K$_9$Cu$_2$As$_4$ (R$\bar{3}$m, #166)
functional: GGA-PBE
density: 2.53 g/cm3
decomposition energy ΔE$_d$ (compound minus competing phases): 14 meV/atom
E$_{coh}$: 2.13 eV/atom

KP8 (P1)
functional: r2SCAN+rVV10
pressure derivative of the average refractive index (dn/dP): 139.05 10⁻³ per GPa
largest stress-optical coefficient: 166.62 per TPa
maximum M$_2$ (longitudinal acoustic mode): 506.4 10⁻¹⁵ s³/kg
maximum n⁷p²/(ρv) for Brillouin scattering: 8758.4 10⁻⁹ m² s/kg

LaSn$_2$ (Cmmm, #65)
functional: r²SCAN
bulk resistivity at room temperature: 37.6 μΩ cm

Y$_2$Ni$_9$Ga (Cmmm, #65)
functional: r²SCAN
max. atomic moment: 0.45 μB
μ$_{0M}$: 0.14 T
magnitude of the spin polarisation of the Fermi-level density of states: 46 %
magnetic energy difference ΔE = E$_{other}$ − E$_{FM}$ (lowest-energy other order): 5 meV per magnetic atom

CsInSn$_2$Te$_6$ (P1, #1)
functional: r2SCAN+rVV10
calculated band gap: 1.06 eV

Cs$_2$Mo$_3$P$_3$ (P$\bar{6}$m2, #187)
functional: r2SCAN+rVV10
V/N: 26.2 Å³ per atom

Zr$_4$CN$_3$ (Pm$\bar{3}$m, #221)
functional: GGA-PBE
remark: doubtful: it includes the strain energy of another functional's geometry
energy of mixing ΔE$_{mix}$ (reference states: ZrC and ZrN, both in space group Fm$\bar{3}$m): -36.04 meV/atom

Mg$_3$PN (Pm$\bar{3}$m, #221)
functional: r2SCAN+rVV10
V/N: 14.2 Å³ per atom

orthorhombic yttrium manganite (Pnma, #62)
functional: r2SCAN+U
current spin polarization P (maximized over direction): 0.0 %
largest altermagnetic splitting between spin-up and spin-down bands: 0.00 eV
average AM spin splitting: 0.000 eV
energy gain of the most stable altermagnetic configuration over the lowest non-altermagnetic one: -4.8 meV per magnetic atom

KBa3Bi4O12 (Pmm2)
functional: r²SCAN
V/N: 16.1 Å³ per atom

LaCuGa$_2$ (Cmcm, #63), no spin
functional: r2SCAN+rVV10
elastic shear modulus: 42.3 GPa
Young's modulus: 108 GPa

KMg4AsP2 (R-3m)
functional: r2SCAN+rVV10
net magnetization: 0.00 μ_B/atom